[r²SCAN] Ca3Cu6Ga2 (#229): DOS(EF) = 0.57 per eV per atom
[r²SCAN] TaNbAuC (#160): DOS(EF) = 0.65 per eV per atom
[r2SCAN+U+rVV10] Co2RhCl8 (C2/m): DOS(EF) = 0.19 per eV per atom
[r²SCAN] Y2CuGa2Ge (#187): DOS(EF) = 0.49 per eV per atom
[r²SCAN] Cu2Ag3Zn4 (C2/m): DOS(EF) = 0.23 per eV per atom
[r²SCAN] Ni2Pd8Zn (C2/m): DOS(EF) = 0.77 per eV per atom
[r²SCAN] YMnCoSi2 (#119): DOS(EF) = 0.52 per eV per atom
[r²SCAN] La2IrCuSn4 (#38): DOS(EF) = 0.37 per eV per atom
[r²SCAN] La2Ru2Zn2C (#12): DOS(EF) = 0.59 per eV per atom
[r²SCAN] Ti5Rh4Cu (#123): DOS(EF) = 0.98 per eV per atom
[r2SCAN+rVV10] InTiTe2 (#164): DOS(EF) = 0.38 per eV per atom
[r2SCAN+rVV10] Ba2Pd2Sb (#15): DOS(EF) = 0.53 per eV per atom
[r²SCAN] RuRh5Ga6 (#71): DOS(EF) = 0.17 per eV per atom
[r²SCAN] Sr4In2N (#141): DOS(EF) = 0.42 per eV per atom
[r²SCAN] VMnFeRu (#216): DOS(EF) = 0.93 per eV per atom
[r²SCAN] MgNi2IrC (#123): DOS(EF) = 0.32 per eV per atom
[r²SCAN] La2Cu3AgGe4 (#115): DOS(EF) = 0.32 per eV per atom
[r²SCAN] CuAgZn (#12): DOS(EF) = 0.27 per eV per atom
[r2SCAN+rVV10] Sr2InSnSe5 (Cmc21): DOS(EF) = 0.43 per eV per atom
[r²SCAN] CoNi2 (C2/m): DOS(EF) = 0.82 per eV per atom
[r²SCAN] Zr4TiCu (#123): DOS(EF) = 0.96 per eV per atom
[r2SCAN+rVV10] CoTeSe (#156): DOS(EF) = 0.48 per eV per atom
[r²SCAN] Ba2Pt3Sn4Ge (P-4m2): DOS(EF) = 0.43 per eV per atom
[r²SCAN] Sc3P (Pnma): DOS(EF) = 0.53 per eV per atom